r2SCAN predicts that zinc(II) sulfide [P3m1] has an αV/3 at 300 K of 6.3 ppm/K, an average linear CTE (300–1000 K) of 7.2 ppm/K, a full-QHA average linear expansion coefficient α at 300 K of 6.5 ppm/K, a Gruneisen constant at 300 K of 0.76, a thermal pressure slope αV·KT at 300 K of 1.5 MPa/K and a volumetric expansion from zero-point vibrations relative to the static lattice of 0.52 % of volume. When ZnS (phase not stated) is measured, the linear thermal expansion coefficient is 6.7 10⁻⁶/K. When ZnS (zincblende, F-43m) is measured, the Grüneisen parameter is -0.14 (low-temperature limit, from thermal expansion).